Computed values

Task: estimate the r2SCAN result for BeZnO2 in I-42d, tetragonal.
Answer: calculated energy band gap 3.36 eV

Task: estimate the HSE06 result for BaScTe3 in C2/m, monoclinic.
Answer: calculated energy band gap 1.45 eV

Task: estimate the HISS result for a nanosheet of TiSnTeS3.
Answer: calculated energy band gap 0.00 eV

Q: What does HSEsol give for Zr2RuRh in Fm-3m, cubic?
A: The calculated energy band gap is 0.00 eV.

Task: estimate the vdW-DF3-opt1 result for ordered RhAl0.625Ga0.375 in P1, triclinic (P1 site ordering, fraction of unlike pairs = 58%).
Answer: calculated energy band gap 0.00 eV

Task: estimate the HSE06 result for AgGa3As2Se2 in P-4m2, tetragonal.
Answer: calculated energy band gap 0.95 eV

Task: estimate the r2SCAN result for CrPt6Cu5 in Immm, orthorhombic.
Answer: calculated energy band gap 0.00 eV

Task: estimate the DD-RSH-CAM with spin-orbit coupling result for CaZnTeS in R3m.
Answer: calculated energy band gap 3.05 eV

Task: estimate the LDA result for ordered Sr1.5Ca0.5Ga in P4/mmm, tetragonal.
Answer: calculated energy band gap 0.00 eV

Task: estimate the B3LYP result for CsCuS6 in P-1, triclinic (remark: it relaxed far from the starting structure).
Answer: calculated energy band gap 2.88 eV
Measurements on CsCuS6 (P-1) find a band gap of 2.2 eV.

Q: What does r2SCAN give for AlGe2Si2As in P3m1?
A: The calculated energy band gap is 0.67 eV.

Task: estimate the HSE06 result for praseodymium(III) hydroxide in P6_3/m, hexagonal (remark: 4f levels left out).
Answer: calculated energy band gap 5.39 eV

Q: What does HSE06 give for Cr3Te2S2 in C2/m, monoclinic?
A: The calculated energy band gap is 0.00 eV.

Task: estimate the DD-r²SCANH with spin-orbit coupling result for RbCu2I3 in Pnma, orthorhombic.
Answer: calculated energy band gap 4.35 eV

Task: estimate the HSE06 result for C7H9LiO9S in P-1, triclinic.
Answer: calculated energy band gap 3.17 eV

Task: estimate the HSE06 result for SrGa4Te7 in Pmn2_1, orthorhombic.
Answer: calculated energy band gap 1.85 eV